DFT results

Sr5V3O12Cl (P63/m)
functional: r2SCAN meta-GGA
one-dimensional rms displacement of Sr atoms at 298 K: 0.097 Å
one-dimensional rms displacement of V atoms at 298 K: 0.081 Å
one-dimensional rms displacement of O atoms at 298 K: 0.120 Å
one-dimensional rms displacement of Cl atoms at 298 K: 0.127 Å

Na$_{4}$BaAs$_{2}$ (#166)
functional: SG4
frequency of the lowest Γ-point optical mode (negative values denote imaginary frequencies): 64.42 1/cm

wurtzite-derived Mg2SbN3 (Cmc21), interstitial N
functional: HSE06 hybrid DFT
remark: further charges may be stable
(3+/2+) thermodynamic transition level above the valence band edge: 0.58 eV
(3+/2+) thermodynamic transition level below the conduction band edge: 2.12 eV
(2+/+) thermodynamic transition level above the valence band edge: 0.91 eV
(2+/+) thermodynamic transition level below the conduction band edge: 1.80 eV
(+/0) thermodynamic transition level above the valence band edge: 1.11 eV
(+/0) thermodynamic transition level below the conduction band edge: 1.59 eV

RuTe2 (Pa-3)
functional: r2SCAN meta-GGA
electron-phonon contribution to the band gap temperature coefficient at 300 K (fixed lattice): -0.35 meV/K
zero-point vibrational correction to the bandgap without lattice expansion: -57 meV
constant-volume vibrational band-gap renormalisation at 300 K: -127 meV